PBEsol+DMFT gives TaWMoP₃ (Cm) a Sommerfeld coefficient γ of 7.716 mJ/(mol K²).
DFT-r2SCAN gives Y₃Zn₄Ga₄ (Immm) an E above hull of 0.0 meV/atom, an atomisation energy per atom of 3.31 eV per atom, a density of states at the Fermi energy of 0.21 per eV per atom, a Sommerfeld constant without mass enhancement of 5.4 mJ/(mol K²) and a ρ_calc of 6.47 g/cm^3.
r²SCAN+rVV10 gives Mg5Te4S (I-4m2) a phonon entropy at 50 K of 62 J/(mol K), a phonon entropy at 100 K of 141 J/(mol K), a phonon entropy at 200 K of 269 J/(mol K), a phonon entropy at 298 K of 358 J/(mol K), a phonon entropy at 600 K of 526 J/(mol K) and a phonon entropy at 1000 K of 651 J/(mol K).
DFT-r2SCAN gives V₃MoFe₂ (P4/mmm) an E above hull of 57 meV/atom, an atomisation energy per atom of 4.89 eV per atom, a density of states at the Fermi energy of 0.73 per eV per atom, a Sommerfeld constant without mass enhancement of 10.38 mJ/(mol K²) and a ρ_calc of 7.51 g/cm^3.
DFT-r2SCAN predicts that Ba₃RhIn (C2/m) has an E above hull of 39 meV/atom, an atomisation energy per atom of 3.13 eV per atom, a density of states at the Fermi energy of 0.49 per eV per atom, a Sommerfeld constant without mass enhancement of 5.80 mJ/(mol K²) and a ρ_calc of 5.31 g/cm^3.
DFT-r2SCAN gives Sr2Pt3In4 (P-62m) an E above hull of 0.0 meV/atom, an atomisation energy per atom of 4.18 eV per atom, a density of states at the Fermi energy of 0.42 per eV per atom, a Sommerfeld constant without mass enhancement of 8.82 mJ/(mol K²), a ρ_calc of 9.49 g/cm^3 and a formation enthalpy with spin-orbit coupling of -0.792 eV per atom.
r²SCAN+U gives Rb3Ag2NiF9 (P-3m1) an E above hull of 6 meV/atom, a density of states at the Fermi energy of 0.11 per eV per atom, a Sommerfeld constant without mass enhancement of 4.1 mJ/(mol K²) and a ρ_calc of 5.03 g/cm^3.
PBEsol+DMFT predicts that IrCo2Ni (P-6m2) has a Sommerfeld coefficient γ of 47.04 mJ/(mol K²).
DFT-r2SCAN predicts that Sc3Rh2Zn (P4/mmm) has an E above hull of 5 meV/atom, an atomisation energy per atom of 4.92 eV per atom, a density of states at the Fermi energy of 0.41 per eV per atom, a Sommerfeld constant without mass enhancement of 5.76 mJ/(mol K²) and a ρ_calc of 6.53 g/cm^3.
PBEsol+DMFT gives NiZnGa (Pmmm) a Sommerfeld coefficient γ of 2.592 mJ/(mol K²).
DFT-r2SCAN predicts that 2H-CuInO₂ (P6₃/mmc) has an isochoric heat capacity CV at T = 50 K of 19.6 J/(mol K), an isochoric heat capacity CV at T = 100 K of 39.2 J/(mol K), an isochoric heat capacity CV at T = 200 K of 66.0 J/(mol K), an isochoric heat capacity CV at T = 298 K of 80.0 J/(mol K), an isochoric heat capacity CV at T = 600 K of 94.0 J/(mol K) and an isochoric heat capacity CV at T = 1000 K of 97.6 J/(mol K).
self-consistent phonons (a learned potential corrected by r²SCAN+rVV10, on DFT's structure as the potential relaxed it when warm) predicts that LiGdHg₂Cd₁₂S₁₆ (I-42m) (temperature: 300) has a SCPH phonon entropy Sph(300 K) from an ML potential with an r²SCAN correction of 1174 J/(mol K), a dynamical stabilization temperature (SCPH, r2SCAN-corrected potential) of 0.0 K and a lattice anharmonicity σ at room temperature (SCPH with an r²SCAN-corrected force field, zero-point effects omitted) of 0.27.